Calculated properties

We ran r2SCAN+rVV10 on K4U3HfS8 (R-3m) and found that its total magnetic moment is 0.00 μB per formula unit. When UMn5P3 (Pnma) is calculated with r2SCAN, the total magnetic moment is 0.00 μB per formula unit. When CsFe2P2 (I4/mmm) is calculated with r2SCAN+rVV10, the total magnetic moment is 0.00 μB per formula unit. We ran r2SCAN on V12NiGa3 (Pmmm) (remark: the magnetic order is undecided) and found that its total magnetic moment is 0.00 μB per formula unit. When La2Rh3Zn (R-3m) is calculated with r2SCAN, the total magnetic moment is 0.00 μB per formula unit. When Ge3Se4 (P3) is calculated with r2SCAN+rVV10, the total magnetic moment is 0.00 μB per formula unit. When MgAuInS2 (P21/m) is calculated with r2SCAN+rVV10, the total magnetic moment is 0.00 μB per formula unit. We ran r2SCANh on Ti2VO4 (C2/m) and found that its total magnetic moment is 0.00 μB per formula unit. We ran r2SCAN on Ti2NbGeC2 (P63/mmc) and found that its total magnetic moment is 0.00 μB per formula unit. We ran r2SCAN+U on TiVO3 (R-3) and found that its total magnetic moment is 0.00 μB per formula unit. We ran PBEsol on Fe5Ge (P-3m1) and found that its total magnetic moment is 9.82 μB per formula unit. When La12Cu11MnO36 (P-1) is calculated with HSE06, the total magnetic moment is 4.00 μB per formula unit. When Mn3GaN (manganese gallium nitride) (Pm-3m) is calculated with LDA, the total magnetic moment is 2.87 μB per formula unit. We ran PBE+U on Pb2FeNbO6 (P4/mmm) (remark: another spin order may be lower) and found that its total magnetic moment is 4.97 μB per formula unit. When RbPt4Si4 (I4/m) is calculated with r2SCAN+rVV10, the total magnetic moment is 0.00 μB per formula unit. When Fe4AlGe (C2/m) is calculated with r2SCAN+rVV10, the total magnetic moment is 9.99 μB per formula unit. When Zr8Ti2Sb7 (P312) is calculated with r2SCAN, the total magnetic moment is 0.00 μB per formula unit. When Cs2NaLuAl2V8Si14O46 (P1) is calculated with r2SCAN+U+rVV10, the total magnetic moment is 4.00 μB per formula unit. We ran r2SCAN on NaPbFe2O6 (P1) (remark: the magnetic order is undecided) and found that its total magnetic moment is 0.00 μB per formula unit. When Cr2Se3 (chromium(III) selenide) (R-3) is calculated with r2SCAN, the total magnetic moment is 0.00 μB per formula unit. We ran PBEsol+SOC on V3S2Se4 (P-3m1) (remark: another spin order may be lower) and found that its total magnetic moment is 2.20 μB per formula unit. We ran r2SCAN on VNiI2F (C2/m) (remark: another spin order may be lower) and found that its total magnetic moment is 1.00 μB per formula unit. We ran r2SCAN on Li2Sn2S3 (C2/m) and found that its total magnetic moment is 0.00 μB per formula unit. We ran r2SCAN+rVV10 on Tl2HfI6 (P-3) and found that its total magnetic moment is 0.00 μB per formula unit.